Simulation summary

Crystal	Space group	Method	Onset of direct absorption at 1 per μm [eV]	Theoretical onset above band gap [eV]	Onset of direct absorption at 10 per μm [eV]	Direct absorption at 589 nm [per μm]	Efficiency of an ideal solar cell 0.5 μm thick by direct absorption [%]
AtFRa	P4/nmm	r²SCAN+rVV10 shifted to the HSE06 gap	4.19	0.04	5.14	0.00	0.0
O$_{4}$PSn	P2$_{1}$/c	r²SCAN shifted to the HSE06 gap	4.97	0.18	5.43	0.00	0.0
Al$_{2}$Ba$_{2}$O$_{5}$	Imma	r²SCAN shifted to the HSE06 gap	4.38	0.22	5.50	0.00	0.0
Rb3PuNb2O8	P-3m1	r²SCAN shifted to the HSE06 gap	3.36	0.24	4.38	0.00	1.1
As$_{2}$CaHfO$_{8}$	I$\bar{4}$m2	r²SCAN shifted to the HSE06 gap	6.08	0.38	6.91	0.00	0.0
NaPO3	P-1	r²SCAN shifted to the HSE06 gap	7.96	0.76	9.03	0.00	0.0
AuCu$_{3}$F$_{8}$	P$\bar{1}$	r²SCAN shifted to the HSE06 gap	3.06	0.13	3.12	0.00	3.8
BaHf$_{15}$O$_{31}$	P1	r²SCAN shifted to the HSE06 gap	5.16	0.25	6.29	0.00	0.0
C$_{2}$CaCs$_{2}$O$_{6}$	R$\bar{3}$m	r²SCAN shifted to the HSE06 gap	7.15	0.91	7.93	0.00	0.0
Cl$_{8}$Co$_{2}$CsSc	C2/m	r²SCAN+U+rVV10 shifted to the HSE06 gap	4.32	0.10	4.77	0.00	0.0
CsPH2Cl8	P-1	r²SCAN+rVV10 shifted to the HSE06 gap	3.56	0.20	7.07	0.00	0.9
(N$_{2}$H$_{6}$)Br$_{2}$·2H$_{2}$O	P2$_{1}$/c	r²SCAN+rVV10 shifted to the HSE06 gap	5.87	0.02	6.29	0.00	0.0
BaBrO$_{2}$Tl	Cmcm	r²SCAN shifted to the HSE06 gap	4.04	0.36	4.78	0.00	0.0
H$_{8}$HfK$_{2}$Sr	I$\bar{4}$	r²SCAN shifted to the HSE06 gap	3.40	0.13	4.23	0.00	1.6
LuP5O14	C2/c	r²SCAN shifted to the HSE06 gap	8.34	0.87	8.93	0.00	0.0
BaMgS$_{3}$Zn	Cmcm	r²SCAN shifted to the HSE06 gap	3.95	0.78	4.72	0.00	0.3